r2SCAN meta-GGA run on HgTe (F-43m) (remark: doubtful: two programs disagree under PBEsol) finished: mean linear thermal expansion coefficient at 300 K = 6.869 10⁻⁶/K; vs expt.: linear thermal expansion coefficient 4.8 10⁻⁶/K (zincblende, 293 K)
r2SCAN meta-GGA run on PdZn₂Zr (P2₁/m) finished: interband ε2 (3 eV) = 11, interband ε2 (5 eV) = 8.1
r2SCAN+rVV10 run on PtSi(100) deposited on MoO₃(100) finished: shortest distance across = 1.60 Å, interface dipole = -1.47 eV
r2SCAN+rVV10 run on Bi₂La₃Se (Immm) finished: field gradient Vzz (Bi) = -1.36 ×10²¹ V/m², field gradient's asymmetry (Bi) = 0.52, quadrupole coupling size (Bi) = 13.9 MHz, highest NQR line (Bi) = 2.27 MHz, field gradient Vzz (Se) = -2.01 ×10²¹ V/m², field gradient's asymmetry (Se) = 0.38
HSE06 hybrid DFT run on As₄BeSn₂Zn (I4̄), (100) surface plane, film thickness 5.7 Å finished: surface electron affinity = 3.91 eV
r2SCAN meta-GGA run on H₂PaSb (R3̄m) finished: energy above hull = 0.0 meV/atom, cohesive energy = 3.91 eV/atom, density = 9.98 g/cm³, formation energy with spin-orbit coupling = -0.532 eV/atom
rVV10 run on CClSb (I4mm) finished: mean electron effective mass = 0.86 m_e
r2SCAN meta-GGA run on Au₂Dy₂In (P4/mbm) finished: absorption of a small sphere in water (400 to 700 nm) = 20 μm²/μm³, absorption of a small sphere in water (700 to 1350 nm) = 4.4 μm²/μm³